zinc-blende InP (F-43m), C on P's site next to a vacancy of In | DFT-HSE06 (remark: C_P–v_In(+1) can rearrange into a lower defect; C_P–v_In can rearrange into a lower defect) | metastable transition level above valence band (+2/+1): 0.07 eV | metastable transition level below conduction band (+2/+1): 1.28 eV
diamond cubic silicon, Sn-Si pair (Sn_Si–Si_i) | DFT-HSE06 | metastable transition level above valence band (+2/+1): 0.74 eV | metastable transition level below conduction band (+2/+1): 0.41 eV | metastable transition level above valence band (+1/0): 0.73 eV | metastable transition level below conduction band (+1/0): 0.41 eV
bixbyite indium(III) oxide (Ia-3), Ge-N pair (GeIn–NO) | DFT-HSE06 | metastable transition level above valence band (+4/+3): 0.34 eV | metastable transition level below conduction band (+4/+3): 2.27 eV | metastable transition level above valence band (+3/+2): 1.58 eV | metastable transition level below conduction band (+3/+2): 1.03 eV | metastable transition level above valence band (+2/+1): 1.60 eV | metastable transition level below conduction band (+2/+1): 1.00 eV
wurtzite aluminum nitride (P63mc), Mg-vacancy pair (MgAl–VAl) | PBE0 (remark: Mg_Al–v_Al can rearrange into a lower defect) | metastable transition level above valence band (+1/0): 0.69 eV
hafnium orthosilicate (I41/amd), B-B pair (BSi–BSi) | DFT-r2SCAN (remark: the host may rearrange around B_Si–B_Si(0)) | metastable transition level above valence band (0/-1): 0.48 eV
alpha-Al2O3 (R-3c), C on O's site next to Si on Al's site | DFT-HSE06 (remark: C_O–Si_Al(+5) has rearranged away from the named sites; C_O–Si_Al(+5) may not be converged; the host may rearrange around C_O–Si_Al(+5)) | metastable transition level above valence band (+5/+4): 1.65 eV | metastable transition level below conduction band (+5/+4): 6.46 eV
cubic Y2O3 (Ia-3), Al on Y's site next to N on O's site | DFT-r2SCAN | metastable transition level above valence band (+2/+1): 1.72 eV | metastable transition level above valence band (+1/0): 1.11 eV
β-silicon nitride (P63/m), C-C pair (CSi–CSi) | DFT-HSE06 | metastable transition level above valence band (0/-1): 3.33 eV | metastable transition level below conduction band (0/-1): 2.44 eV | metastable transition level above valence band (-1/-2): 3.06 eV | metastable transition level below conduction band (-1/-2): 2.71 eV | metastable transition level above valence band (-2/-3): 5.40 eV | metastable transition level below conduction band (-2/-3): 0.38 eV